Simulation summary

Within r²SCAN+rVV10, Co₂PtTe₆ (space group No. 162) is found to have an ε′(633 nm) of 2.6 and an imaginary part of the relative permittivity at 633 nm of 20.
Within DFT-r2SCAN, Ta₄VRu₃ (space group No. 47) is found to have an ε′(633 nm) of 5.3 and an imaginary part of the relative permittivity at 633 nm of 31.
Within r²SCAN+rVV10, Rb4AuBr7 (space group C2/m) is found to have an ε′(633 nm) of 1.5 and an imaginary part of the relative permittivity at 633 nm of 0.52.
Within DFT-r2SCAN, RuIrGa₂ (space group No. 123) is found to have an ε′(633 nm) of 2.7 and an imaginary part of the relative permittivity at 633 nm of 11.